First-principles data

Crystal  Symmetry  Theory  Result
tetragonal InTi2Sb3  P-4m2, No. 115  DFT (r2SCAN)  cell volume V (Z = 1) 131.7 Å³
BiSbO4  Pnna  r²SCAN+rVV10  cell volume V 319.2 Å³; number of formula units Z 4
orthorhombic ZnNiLa2  Amm2, No. 38  AM05  cell volume V (8 atoms) 188.3 Å³
monoclinic Ga9NbTaZr  Cm, No. 8  DFT (PBEsol)  cell volume V (Z = 2) 382.9 Å³